Computed values

crystal	space group	method	remark	result
AlYO3	P3m1	MACE-MPA-0+D3(BJ) (machine-learned potential)	doubtful: it relaxed to a cell whose proportions differ from the given one's by over 8%	unit cell volume (Z = 1) 62.84 Å³
In4Bi3N	P-43m	optPBE-vdW	-	unit cell volume 264.0 Å³; number of formula units Z 1
KVMoO6	P-1	r2SCAN	-	unit cell volume 261.5 Å³; number of formula units Z 2
Sc2GeSe	Pmmm	PBEsol	-	unit cell volume (4 atoms) 79.82 Å³
Cs5BiO4F2	Amm2	r2SCAN+rVV10	-	unit cell volume 638.4 Å³; number of atoms in the cell 24; volume per atom 26.60 Å³
HfTa2Rh3Zn6	Cmm2	HSE12	-	unit cell volume (24 atoms) 367.4 Å³
Mg2Zn2S3Se	Pmm2	PET-OMat-S (machine-learned potential)	-	unit cell volume 180.0 Å³; number of formula units Z 1
Mg2Cd3SSe4	R3m	PBEsol	-	unit cell volume (hexagonal axes) 797.8 Å³; number of atoms in the cell 30; volume per atom 26.59 Å³
C26H42Si2	P-1	r2SCAN+rVV10	-	unit cell volume 630.0 Å³; number of formula units Z 1
half-Heusler NiZnSb	-	r2SCAN	-	unit cell volume 203.5 Å³; number of formula units Z 4
BaSiN2	P3m1	MACE-MPA-0+D3(BJ) (machine-learned potential)	-	unit cell volume (4 atoms) 66.16 Å³; volume per atom 16.54 Å³
K2GeS6O21	P-3	r2SCAN	-	unit cell volume (Z = 2) 872.4 Å³
PrOF	P4/nmm	r2SCAN	-	unit cell volume 79.85 Å³; number of atoms in the cell 6
Rh5Si2Ge	Pbam	HSE06	-	unit cell volume 214.8 Å³; number of atoms in the cell 16
magnesium orthostannate	Cmc21	HSE06	-	unit cell volume 298.4 Å³; number of formula units Z 4
zinc-blende indium antimonide	F-43m	SCAN	-	unit cell volume 274.6 Å³; number of formula units Z 4
fcc aluminum	-	SevenNet-0 (machine-learned potential)	-	unit cell volume 65.83 Å³; number of atoms in the cell 4
RuCuAl2	Cmme	MACE-MPA-0 (machine-learned potential)	-	unit cell volume 216.5 Å³; number of formula units Z 4; volume per atom 13.53 Å³
La3Ni26	P-3m1	r2SCAN	-	unit cell volume (29 atoms) 373.5 Å³
Ba7Hf2O11	I4/mmm	r2SCAN	-	unit cell volume 734.4 Å³; number of atoms in the cell 40
cesium hydroxide	Pnma	r2SCAN	-	unit cell volume 244.4 Å³; number of atoms in the cell 12
LiAg2Si	Fm-3m	rev-vdW-DF2	-	unit cell volume (16 atoms) 247.0 Å³; volume per atom 15.44 Å³
ZrVN2	R-3m	r2SCAN	-	unit cell volume (hexagonal axes) 124.5 Å³; number of formula units Z 3; volume per atom 10.37 Å³
SnSb3	R-3m	r2SCAN	-	unit cell volume (hexagonal axes, 24 atoms) 743.8 Å³
EuCrReB6	Imm2	PBE	-	unit cell volume 176.2 Å³; number of formula units Z 2; volume per atom 9.790 Å³
CaIr3Ge7	R-3c	r2SCAN	-	unit cell volume (hexagonal axes) 1115 Å³; number of formula units Z 6
In2GaAlN4	R3m	LDA	-	unit cell volume (hexagonal axes, 24 atoms) 310.2 Å³
Ag2Zn3SiAs4	Pmma	r2SCAN+rVV10	-	unit cell volume 1614 Å³; number of atoms in the cell 80
titanium orthosilicate	Cmmm	r2SCAN	-	unit cell volume (12 atoms) 109.1 Å³
Si3B22C4	Cm	r2SCAN	-	unit cell volume 475.6 Å³; number of atoms in the cell 58; volume per atom 8.200 Å³
AgInAl2Te4	I-4	PBEsol	-	unit cell volume (16 atoms) 470.4 Å³
Pb2SiGeN4	P3m1	PBE+D3(BJ)	-	unit cell volume (8 atoms) 126.2 Å³